Computed values

## ordered Hf0.5Zr0.5Co in #63
r²SCAN results
cell volume (16 atoms): 259.5 Å³
volume per atom: 16.22 Å³

## W2CoB2 in Immm
r2SCAN+rVV10 results
cell volume: 101.0 Å³
number of formula units Z: 2
volume per atom: 10.10 Å³

## Au4Ti in #87
HSEsol results
cell volume (10 atoms): 163.8 Å³
volume per atom: 16.38 Å³

## BeNNa in #129
r²SCAN results
cell volume: 56.88 Å³
number of atoms in the cell: 6